crystal; symmetry; functional; daylight through a 10 nm film [%]; width of hyperbolic range [eV]; mean interband ε2 from 800 to 2500 nm
NiPdF₂; R3̄m; r2SCAN+U+rVV10; 71; 0.68; 13
Ca₄ScS₅; I4/mmm; r2SCAN; 92; 0.46; 3.9
Ca5Ag2Al; I4/mcm; r2SCAN; 44; 0.00; 38
YHf₃Zr₂N₆; C2/m; r2SCAN; 58; 0.00; 42